According to anisotropic Eliashberg theory in PBEsol, orthorhombic Al3Zn3Ti2 (Pmmm, orthorhombic) has a superconducting temperature by anisotropic Eliashberg theory of 0.0 K.
At the r2SCAN+U level, trigonal Mo2PuKO8 (P-3m1, trigonal) shows an energy above hull of 46 meV/atom and a density of 4.30 g/cm³.
At the WC level, Ge_As in thortveitite-type calcium pyroarsenate (1 out of 6) (remark: doubtful: it includes the strain energy of another functional's geometry) shows a substitution energy of 0.43 eV.
According to r2SCANh, cubic Si4C3 (I2_13, cubic) has an electronic permittivity of 8.38, a lowest optical vibration at Γ of 287 cm⁻¹ and a highest vibration at Γ, with the longitudinal shift of 933 cm⁻¹.
According to r2SCAN-L, In_Y in cubic strontium yttrium oxide (SrY2O4) (Fd-3m, cubic) (1 out of 8) (remark: doubtful: it includes the strain energy of another functional's geometry) has a substitution energy of 5.12 eV.
At the HSE06 with spin–orbit coupling level, holes in cubic scandium trihydride (ScH3) (Fm-3m, cubic) shows a Seebeck coefficient at 600 K (doping 1e+18 per cm³) of -13 μV/K, a Seebeck coefficient at 600 K (doping 1e+19 per cm³) of -13 μV/K, a Seebeck coefficient at 600 K (doping 1e+20 per cm³) of -12 μV/K and a Seebeck coefficient at 600 K (doping 1e+21 per cm³) of -4 μV/K.
At the r2SCAN with HSE06 band edges level, Ir3Ti in contact with a-ZrO2 (remark: a learned potential made the glass; doubtful) shows a hole barrier of 3.29 eV.
At the r2SCAN+rVV10 level, the (10-10) surface plane of trigonal In2Te (P-3m1, trigonal) (top layer In, then Te) shows a surface energy of 0.40 J/m2.